DFT results

formula  space group  method  remark  result
Ti3TaCo2  P4/mmm  r2SCAN  -  volume of the unit cell 88.56 Å³; number of formula units Z 1
KLi2F3  Immm  SevenNet-l3i5 (machine-learned potential)  -  unit cell volume (Z = 2) 147.0 Å³
ScAl3O6  Cm  CHGNet 0.3.0 (machine-learned potential)  -  unit cell volume 211.2 Å³; number of atoms in the cell 20; volume per atom 10.56 Å³
Nb2CTeSe  P321  r²SCAN+rVV10  -  volume of the unit cell (70 atoms) 1338 Å³; volume per atom 19.12 Å³
ScP2S4I  P4/mmm  PET-MAD-S 1.6 (machine-learned potential)  -  volume of the unit cell (8 atoms) 196.3 Å³
Rb4Cd5O7  C2/c  r2SCAN  -  unit cell volume (Z = 4) 1217 Å³
Ti2CuPd5  I4/mmm  EAM (force field)  -  volume of the unit cell (16 atoms) 246.0 Å³
FeCuZn3  P21/m  r2SCAN  -  volume of the unit cell 128.6 Å³; number of atoms in the cell 10
B5O6Cl3  R-3c  HSE06  -  conventional cell volume (hexagonal axes) 1488 Å³; number of atoms in the cell 84
Au2InAl3  Fmm2  PBEsol  -  volume of the conventional unit cell 438.1 Å³; number of formula units Z 4
Ag2MnO3  Cmc2_1  PBE+U  -  cell volume V (24 atoms) 357.4 Å³
Tb2Fe3Al  R-3m  r2SCAN  -  unit cell volume (hexagonal axes) 312.8 Å³; number of formula units Z 3
HfAuCuIn  F-43m  PBEsol  -  volume of the unit cell (16 atoms) 278.4 Å³
IrMn3Ag2  Pm  r2SCAN  -  unit cell volume (Z = 1) 93.46 Å³
linnaeite (tricobalt tetrasulfide)  -  WC  -  unit cell volume 775.4 Å³; number of formula units Z 8; volume per atom 13.85 Å³
copper niobate  P-1  r2SCAN  not the ground state  volume of the conventional unit cell 111.6 Å³; number of formula units Z 1; volume per atom 12.40 Å³
VCr  Pm-3m  LDA  -  volume of the unit cell (Z = 1) 23.15 Å³; volume per atom 11.57 Å³
La3Au3Sb4  I-43d  r2SCAN  -  unit cell volume 1065 Å³; number of formula units Z 4
3C-SiC  F-43m  r2SCAN  -  unit-cell volume (Z = 4) 83.08 Å³; volume per atom 10.39 Å³
Rb5Te2Cl2  Cmce  r²SCAN+rVV10  -  unit-cell volume 1412 Å³; number of formula units Z 4
ordered Be3As0.5P1.5  I4_1md  r2SCAN  -  unit cell volume 1088 Å³; number of atoms in the cell 80
AgIn  Pm-3m  PBE  -  cell volume V (Z = 1) 43.57 Å³
Zr  Fm-3m  PBE  -  unit-cell volume (4 atoms) 92.97 Å³
Tb10Si3Sb3  P-62m  r²SCAN+rVV10  -  volume of the conventional unit cell (Z = 1) 416.2 Å³